Computed values

Q: What does r²SCAN give for KIr2P2 (space group I4/mmm)?
A: The unit cell volume is 201.9 Å³ and the number of formula units Z is 2.